Q: What does DFT (r2SCAN) give for AgAlGeSe3S (P1)?
A: The unit cell volume is 172.4 Å³ and the number of formula units Z is 1.

Q: What does DFT (r2SCAN) give for La3Ni2B2N3 (I4/mmm)?
A: The unit cell volume is 281.2 Å³ and the number of formula units Z is 2.